The F_{O} defect in Sc2(SeO3)2(SeO4) (#14) (4e site (0.23, 0.53, 0.48)) was studied in r²SCAN with HSE06 band edges, where its ZPL energy for electron capture by the +1 charge state equals 2.96 eV and its classical barrier for electron capture by multiphonon emission at a center of charge +1 equals 0.11 eV.
Ga on Li's site in ferroelectric LiNbO3 (R3c) was studied in HSE06 (remark: further charges may be stable), where its ZPL for capture of a valence-band hole (initial charge state +1) equals 4.25 eV, its Franck–Condon relaxation energy on hole trapping by the +1 charge state equals 0.67 eV, its average phonon energy ⟨ħω⟩ for hole trapping at a defect of charge +1 equals 89 meV, its lower bound on the electron–phonon coupling strength (Huang–Rhys S) for hole capture at defect charge +1 equals 7.5, its classical energy barrier for hole capture by multiphonon emission at charge +1 equals 4.82 eV and its photoluminescence peak energy for radiative recombination of a valence-band hole with the defect in charge state +1 equals 3.58 eV.
Within HSE06, the N_{i} defect in hafnia (#29) (remark: further charges may be stable) is found to have a ZPL energy for electron capture by the 0 charge state of 3.23 eV and an emission maximum assuming radiative electron capture by a center of charge 0 of 2.07 eV.
Interstitial H in Ag3PS4 (Pmn21) was studied in r²SCAN with HSE06 band edges, where its ZPL for capture of a valence-band hole (initial charge state -1) equals 1.18 eV, its Franck–Condon relaxation energy on hole trapping by the -1 charge state equals 0.68 eV, its photoluminescence peak energy for radiative recombination of a valence-band hole with the defect in charge state -1 equals 0.50 eV and its full width at half maximum of the emission band at 300 K for hole capture at charge -1 equals 0.44 eV.
The N_{O} defect in cesium bismuth molybdenum oxide Cs5BiMo4O16 (#15) (frac. coords [0.19, 0.37, 0.26], Wyckoff symbol 8f) was studied in r²SCAN with HSE06 band edges, where its ZPL energy for electron capture by the 0 charge state equals 3.09 eV, its relaxation energy for electron capture in charge state 0 equals 1.12 eV, its average phonon energy ⟨ħω⟩ for electron trapping at a defect of charge 0 equals 53 meV, its classical barrier for electron capture by multiphonon emission at a center of charge 0 equals 0.87 eV, its emission maximum assuming radiative electron capture by a center of charge 0 equals 1.98 eV and its PL FWHM (300 K, electron capture, initial charge 0) equals 0.65 eV.
Within r²SCAN with HSE06 band edges, the V_{N} defect in ordered Ga0.25Al0.75N (#8) (Wyckoff position 2a (0.44, 0, 0.76)) is found to have a ZPL for capture of a valence-band hole (initial charge state 0) of 3.86 eV, a Franck–Condon relaxation energy on hole trapping by the 0 charge state of 0.80 eV, an average phonon energy ⟨ħω⟩ for hole trapping at a defect of charge 0 of 58 meV, a lower bound on the electron–phonon coupling strength (Huang–Rhys S) for hole capture at defect charge 0 of 13.8, a classical energy barrier for hole capture by multiphonon emission at charge 0 of 2.92 eV and a photoluminescence peak energy for radiative recombination of a valence-band hole with the defect in charge state 0 of 3.06 eV.
The Al_{Hf} defect in calcium hafnium oxide Ca6HfO8 (#225) was studied in r²SCAN with HSE06 band edges, where its ZPL energy for electron capture by the 0 charge state equals 4.32 eV, its relaxation energy for electron capture in charge state 0 equals 1.31 eV, its average phonon energy ⟨ħω⟩ for electron trapping at a defect of charge 0 equals 56 meV, its lower bound to the Huang-Rhys S factor for electron capture at a centre in charge state 0 equals 23.3, its classical barrier for electron capture by multiphonon emission at a center of charge 0 equals 1.72 eV and its emission maximum assuming radiative electron capture by a center of charge 0 equals 3.01 eV.
Within r²SCAN with HSE06 band edges, Al on Zn's site in La2ZnPtO6 (P21/c) is found to have a ZPL for capture of a valence-band hole (initial charge state 0) of 2.47 eV, a Franck–Condon relaxation energy on hole trapping by the 0 charge state of 0.91 eV, an average phonon energy ⟨ħω⟩ for hole trapping at a defect of charge 0 of 53 meV, a lower bound on the electron–phonon coupling strength (Huang–Rhys S) for hole capture at defect charge 0 of 17.3, a classical energy barrier for hole capture by multiphonon emission at charge 0 of 0.66 eV and a photoluminescence peak energy for radiative recombination of a valence-band hole with the defect in charge state 0 of 1.55 eV.
The Nb_{Ti} defect in 1T-titanium(IV) sulfide was studied in r²SCAN+rVV10 with HSE06 band edges, where its ZPL for capture of a valence-band hole (initial charge state 0) equals 0.35 eV, its Franck–Condon relaxation energy on hole trapping by the 0 charge state equals 0.12 eV, its photoluminescence peak energy for radiative recombination of a valence-band hole with the defect in charge state 0 equals 0.23 eV and its full width at half maximum of the emission band at 300 K for hole capture at charge 0 equals 0.18 eV.
The V_{O} defect in bismuth tantalum oxide Bi7Ta3O18 (#12) (crystallographic position 8j, x/a = 0.19, y/b = 0.2, z/c = 0.92) was studied in r²SCAN with HSE06 band edges (remark: further charges may be stable; The perfect crystal gains by a distortion that a defect or a carrier set off in another calculation, so it is probably unstable at 0 K, and these numbers are for the undistorted form), where its ZPL for capture of a valence-band hole (initial charge state 0) equals 2.26 eV, its Franck–Condon relaxation energy on hole trapping by the 0 charge state equals 0.99 eV, its average phonon energy ⟨ħω⟩ for hole trapping at a defect of charge 0 equals 37 meV, its classical energy barrier for hole capture by multiphonon emission at charge 0 equals 0.41 eV, its photoluminescence peak energy for radiative recombination of a valence-band hole with the defect in charge state 0 equals 1.27 eV and its full width at half maximum of the emission band at 300 K for hole capture at charge 0 equals 0.57 eV.
Within r²SCAN with HSE06 band edges, Sb on Sn's site in Mg2SnS4 (Pnma) is found to have a ZPL for capture of a valence-band hole (initial charge state 0) of 1.92 eV, a Franck–Condon relaxation energy on hole trapping by the 0 charge state of 0.68 eV, an average phonon energy ⟨ħω⟩ for hole trapping at a defect of charge 0 of 34 meV, a lower bound on the electron–phonon coupling strength (Huang–Rhys S) for hole capture at defect charge 0 of 20.2, a classical energy barrier for hole capture by multiphonon emission at charge 0 of 0.56 eV and a photoluminescence peak energy for radiative recombination of a valence-band hole with the defect in charge state 0 of 1.24 eV.
The N_{O} defect in ordered Sr0.2Ca0.8O (#12) (direct coordinates 0 0 0.5, Wyckoff symbol 2c) was studied in r²SCAN with HSE06 band edges, where its ZPL energy for electron capture by the 0 charge state equals 2.75 eV, its relaxation energy for electron capture in charge state 0 equals 0.89 eV, its average phonon energy ⟨ħω⟩ for electron trapping at a defect of charge 0 equals 53 meV, its lower bound to the Huang-Rhys S factor for electron capture at a centre in charge state 0 equals 16.8, its classical barrier for electron capture by multiphonon emission at a center of charge 0 equals 0.98 eV and its emission maximum assuming radiative electron capture by a center of charge 0 equals 1.87 eV.
Within r²SCAN with HSE06 band edges, Er on Cu's site in Cu3PS4 (Pmn21) (site 2a at 0 0.15 0) is found to have a ZPL for capture of a valence-band hole (initial charge state +1) of 1.20 eV, a Franck–Condon relaxation energy on hole trapping by the +1 charge state of 0.31 eV, an average phonon energy ⟨ħω⟩ for hole trapping at a defect of charge +1 of 33 meV, a lower bound on the electron–phonon coupling strength (Huang–Rhys S) for hole capture at defect charge +1 of 9.5, a classical energy barrier for hole capture by multiphonon emission at charge +1 of 0.62 eV and a photoluminescence peak energy for radiative recombination of a valence-band hole with the defect in charge state +1 of 0.88 eV.
Within r²SCAN with HSE06 band edges, Hg vacancy in HgBeSe2 (Pna21) (remark: further charges may be stable) is found to have a ZPL energy for electron capture by the -1 charge state of 1.24 eV, a relaxation energy for electron capture in charge state -1 of 0.34 eV, an average phonon energy ⟨ħω⟩ for electron trapping at a defect of charge -1 of 39 meV, a classical barrier for electron capture by multiphonon emission at a center of charge -1 of 0.60 eV, an emission maximum assuming radiative electron capture by a center of charge -1 of 0.90 eV and a PL FWHM (300 K, electron capture, initial charge -1) of 0.34 eV.
Within r²SCAN+rVV10 with HSE06 band edges, the O_{Br} defect in rubidium tetrabromoaurate (#14) (4e site (0.46, 0.7, 0.33)) is found to have a ZPL for capture of a valence-band hole (initial charge state -1) of 1.79 eV, a Franck–Condon relaxation energy on hole trapping by the -1 charge state of 0.50 eV, an average phonon energy ⟨ħω⟩ for hole trapping at a defect of charge -1 of 13 meV, a lower bound on the electron–phonon coupling strength (Huang–Rhys S) for hole capture at defect charge -1 of 38.8, a classical energy barrier for hole capture by multiphonon emission at charge -1 of 0.83 eV and a photoluminescence peak energy for radiative recombination of a valence-band hole with the defect in charge state -1 of 1.29 eV.
C on N's site in α-Si3N4 (P31c) (site 2a at 0 0 0.29) was studied in r²SCAN with HSE06 band edges, where its ZPL energy for electron capture by the 0 charge state equals 3.41 eV, its relaxation energy for electron capture in charge state 0 equals 0.82 eV, its average phonon energy ⟨ħω⟩ for electron trapping at a defect of charge 0 equals 92 meV, its lower bound to the Huang-Rhys S factor for electron capture at a centre in charge state 0 equals 8.9, its classical barrier for electron capture by multiphonon emission at a center of charge 0 equals 2.05 eV and its emission maximum assuming radiative electron capture by a center of charge 0 equals 2.59 eV.
The P_{S} defect in La3ONS2 (#12) (Wyck. 4i, x/a = 0.37, y/b = 0, z/c = 0.52) was studied in r²SCAN with HSE06 band edges (remark: further charges may be stable), where its ZPL energy for electron capture by the 0 charge state equals 1.73 eV, its relaxation energy for electron capture in charge state 0 equals 0.48 eV, its average phonon energy ⟨ħω⟩ for electron trapping at a defect of charge 0 equals 37 meV and its emission maximum assuming radiative electron capture by a center of charge 0 equals 1.25 eV.
Within r²SCAN with HSE06 band edges, the V_{F} defect in Na5Pr4Si4O16F (#82) is found to have a ZPL for capture of a valence-band hole (initial charge state 0) of 4.89 eV, an average phonon energy ⟨ħω⟩ for hole trapping at a defect of charge 0 of 49 meV and a photoluminescence peak energy for radiative recombination of a valence-band hole with the defect in charge state 0 of 3.50 eV.
In on Sn's site in Ba5SnTe6 (C2/m) was studied in r²SCAN+rVV10 with HSE06 band edges, where its ZPL energy for electron capture by the 0 charge state equals 1.35 eV, its relaxation energy for electron capture in charge state 0 equals 0.41 eV, its average phonon energy ⟨ħω⟩ for electron trapping at a defect of charge 0 equals 10 meV, its lower bound to the Huang-Rhys S factor for electron capture at a centre in charge state 0 equals 40.1, its classical barrier for electron capture by multiphonon emission at a center of charge 0 equals 0.52 eV and its emission maximum assuming radiative electron capture by a center of charge 0 equals 0.93 eV.
The O_{i} defect in α-Ga4GeO8 was studied in r²SCAN with HSE06 band edges, where its ZPL energy for electron capture by the +1 charge state equals 2.76 eV and its relaxation energy for electron capture in charge state +1 equals 2.04 eV.
Within r²SCAN with HSE06 band edges, the H_{N} defect in wurtzite aluminum nitride (#186) is found to have a ZPL for capture of a valence-band hole (initial charge state 0) of 3.09 eV, a Franck–Condon relaxation energy on hole trapping by the 0 charge state of 1.61 eV, a photoluminescence peak energy for radiative recombination of a valence-band hole with the defect in charge state 0 of 1.49 eV and a full width at half maximum of the emission band at 300 K for hole capture at charge 0 of 0.79 eV.
O vacancy in Al4TiO8 (C2/m) (site 4i at 0.36 0 0.54) was studied in r²SCAN with HSE06 band edges (remark: further charges may be stable), where its ZPL for capture of a valence-band hole (initial charge state +1) equals 3.20 eV, its Franck–Condon relaxation energy on hole trapping by the +1 charge state equals 0.85 eV, its average phonon energy ⟨ħω⟩ for hole trapping at a defect of charge +1 equals 87 meV, its lower bound on the electron–phonon coupling strength (Huang–Rhys S) for hole capture at defect charge +1 equals 9.8, its classical energy barrier for hole capture by multiphonon emission at charge +1 equals 1.62 eV and its photoluminescence peak energy for radiative recombination of a valence-band hole with the defect in charge state +1 equals 2.34 eV.
Within r²SCAN with HSE06 band edges, the Fe_{Mg} defect in copper magnesium vanadium oxide CuMgVO4 (#63) is found to have a ZPL energy for electron capture by the +1 charge state of 1.47 eV, a relaxation energy for electron capture in charge state +1 of 0.33 eV, an average phonon energy ⟨ħω⟩ for electron trapping at a defect of charge +1 of 71 meV, a lower bound to the Huang-Rhys S factor for electron capture at a centre in charge state +1 of 4.6, a classical barrier for electron capture by multiphonon emission at a center of charge +1 of 0.98 eV and an emission maximum assuming radiative electron capture by a center of charge +1 of 1.14 eV.
Within r²SCAN+rVV10 with HSE06 band edges, the Ba_{Cs} defect in cesium holmium cadmium telluride CsHoCdTe3 (#63) is found to have a ZPL for capture of a valence-band hole (initial charge state -1) of 1.74 eV, a Franck–Condon relaxation energy on hole trapping by the -1 charge state of 0.65 eV, an average phonon energy ⟨ħω⟩ for hole trapping at a defect of charge -1 of 12 meV, a lower bound on the electron–phonon coupling strength (Huang–Rhys S) for hole capture at defect charge -1 of 54.6, a classical energy barrier for hole capture by multiphonon emission at charge -1 of 0.46 eV and a photoluminescence peak energy for radiative recombination of a valence-band hole with the defect in charge state -1 of 1.09 eV.
C on As's site in Ca6Sb2AsP (P21/c) was studied in r²SCAN+rVV10 with HSE06 band edges, where its ZPL energy for electron capture by the 0 charge state equals 0.89 eV, its relaxation energy for electron capture in charge state 0 equals 0.34 eV, its average phonon energy ⟨ħω⟩ for electron trapping at a defect of charge 0 equals 25 meV, its lower bound to the Huang-Rhys S factor for electron capture at a centre in charge state 0 equals 13.6, its classical barrier for electron capture by multiphonon emission at a center of charge 0 equals 0.23 eV and its emission maximum assuming radiative electron capture by a center of charge 0 equals 0.56 eV.
Within r²SCAN with HSE06 band edges, the Al_{Ti} defect in TiGeO4 (#65) (remark: further charges may be stable) is found to have a ZPL energy for electron capture by the 0 charge state of 2.49 eV, a relaxation energy for electron capture in charge state 0 of 0.98 eV, an average phonon energy ⟨ħω⟩ for electron trapping at a defect of charge 0 of 66 meV, a lower bound to the Huang-Rhys S factor for electron capture at a centre in charge state 0 of 15.0, a classical barrier for electron capture by multiphonon emission at a center of charge 0 of 0.57 eV and an emission maximum assuming radiative electron capture by a center of charge 0 of 1.50 eV.
F on O's site in Mg2GeO4 (Fd-3m) was studied in r²SCAN with HSE06 band edges, where its ZPL for capture of a valence-band hole (initial charge state 0) equals 4.00 eV, its Franck–Condon relaxation energy on hole trapping by the 0 charge state equals 1.74 eV, its average phonon energy ⟨ħω⟩ for hole trapping at a defect of charge 0 equals 62 meV, its lower bound on the electron–phonon coupling strength (Huang–Rhys S) for hole capture at defect charge 0 equals 27.9, its classical energy barrier for hole capture by multiphonon emission at charge 0 equals 0.74 eV and its photoluminescence peak energy for radiative recombination of a valence-band hole with the defect in charge state 0 equals 2.27 eV.
The Cu_{i} defect in B-tantala was studied in r²SCAN with HSE06 band edges (remark: further charges may be stable), where its ZPL for capture of a valence-band hole (initial charge state +1) equals 2.39 eV, its Franck–Condon relaxation energy on hole trapping by the +1 charge state equals 1.06 eV, its average phonon energy ⟨ħω⟩ for hole trapping at a defect of charge +1 equals 42 meV, its lower bound on the electron–phonon coupling strength (Huang–Rhys S) for hole capture at defect charge +1 equals 25.5, its classical energy barrier for hole capture by multiphonon emission at charge +1 equals 0.42 eV and its photoluminescence peak energy for radiative recombination of a valence-band hole with the defect in charge state +1 equals 1.33 eV.
The N_{O} defect in Sr6YAl(BO3)6 (#148) (frac. coords [0.03, 0.87, 0.15], Wyckoff symbol 18f) was studied in r²SCAN with HSE06 band edges, where its ZPL energy for electron capture by the 0 charge state equals 3.92 eV, its relaxation energy for electron capture in charge state 0 equals 1.18 eV, its average phonon energy ⟨ħω⟩ for electron trapping at a defect of charge 0 equals 81 meV, its lower bound to the Huang-Rhys S factor for electron capture at a centre in charge state 0 equals 14.6, its classical barrier for electron capture by multiphonon emission at a center of charge 0 equals 1.60 eV and its emission maximum assuming radiative electron capture by a center of charge 0 equals 2.75 eV.
The Al_{Si} defect in ordered Ge0.5Si0.5O2 (#152) was studied in r²SCAN with HSE06 band edges (remark: further charges may be stable), where its ZPL energy for electron capture by the 0 charge state equals 4.12 eV, its relaxation energy for electron capture in charge state 0 equals 1.28 eV, its average phonon energy ⟨ħω⟩ for electron trapping at a defect of charge 0 equals 73 meV, its lower bound to the Huang-Rhys S factor for electron capture at a centre in charge state 0 equals 17.7, its classical barrier for electron capture by multiphonon emission at a center of charge 0 equals 1.57 eV and its emission maximum assuming radiative electron capture by a center of charge 0 equals 2.84 eV.
The F_{O} defect in brannerite-type zinc metavanadate (#12) (Wyck. 4i, x/a = 0.35, y/b = 0, z/c = 0.89) was studied in HSE06, where its ZPL for capture of a valence-band hole (initial charge state 0) equals 2.02 eV, its Franck–Condon relaxation energy on hole trapping by the 0 charge state equals 0.86 eV, its average phonon energy ⟨ħω⟩ for hole trapping at a defect of charge 0 equals 92 meV, its lower bound on the electron–phonon coupling strength (Huang–Rhys S) for hole capture at defect charge 0 equals 9.3, its classical energy barrier for hole capture by multiphonon emission at charge 0 equals 0.40 eV and its photoluminescence peak energy for radiative recombination of a valence-band hole with the defect in charge state 0 equals 1.16 eV.
Within r²SCAN with HSE06 band edges, the F_{O} defect in strontium magnesium platinum oxide Sr3MgPtO6 (#167) is found to have a ZPL energy for electron capture by the +1 charge state of 2.29 eV and a classical barrier for electron capture by multiphonon emission at a center of charge +1 of 0.13 eV.